Simulation summary

tetragonal MnNi2Rh in No. 123 by r2SCAN (remark: metallic, and in good metals electrons carry most of the heat) -> B/G 2.12, longitudinal sound velocity vL 5.50 km s⁻¹, shear sound velocity 2.96 km s⁻¹, average sound velocity 3.30 km s⁻¹, Debye temp. 428 K, minimum lattice contribution to the thermal conductivity 1.2 W/(m K)
orthorhombic Hf3Co4Si4 in No. 71 by HSE06 -> electronic density of states near the Fermi level (within about 0.4 eV) 0.412 states/eV per atom
trigonal CdHg5S2Te4 in No. 156 by SG4 -> bulk elastic modulus 44 GPa
monoclinic Mg2Zn3Ga2 in No. 12 by r2SCAN -> density of electronic states at εF 0.25 per eV per atom
tetragonal MgCdSe2 in No. 122 by MACE-MPA-0 (machine-learned potential) -> largest normal-mode wavenumber at the simulation cell's Brillouin-zone center 255.1 cm⁻¹
orthorhombic CsTbZnSe3 in No. 63, point defect F_{Se}, 8f site, fractional coordinates 0, 0.38, 0.56 by r²SCAN+rVV10 with HSE06 band edges -> ZPL position for hole capture by a center of charge -1 1.92 eV, lattice relaxation energy for hole capture by the -1 charge state 0.84 eV, ⟨ħω⟩ (h⁺ capture, initial q = -1) 21 meV, lower bound on the HR factor for hole capture at charge -1 40.5, classical energy barrier for hole capture by multiphonon emission at charge -1 0.35 eV, peak photon energy emitted if hole capture by the -1 charge state is radiative 1.08 eV
HfWCr in Imma by r2SCAN -> Vzz at the Cr nucleus -3.07 ×10²¹ V/m², asymmetry parameter η of the Cr EFG tensor 0.23, magnitude of CQ(Cr) 11.1 MHz, highest zero-field quadrupole resonance frequency of the Cr nuclei 5.62 MHz
orthorhombic Rh6CdIn5 in No. 65 by r2SCAN -> crystallographic density Dx 11.00 g/cm^3, signed distance to the hull of all other phases (positive above) -2 meV atom⁻¹, cohesive energy 4.29 eV per atom, total density of states (TDOS) at EF 0.23 per eV per atom